{"formula": "TaNb₅WBi intermetallic", "sg": "Pmm2, no. 25", "xc": "r2SCAN", "calculated E_gap [eV]": 0.00}
{"formula": "barium bismuth vanadium oxide BaBiVO₅", "sg": "P1̄, no. 2", "xc": "r2SCAN", "average QTAIM charge of Ba [e]": 1.65, "average QTAIM charge of Bi [e]": 1.94, "average QTAIM charge of V [e]": 2.23, "average QTAIM charge of O [e]": -1.16}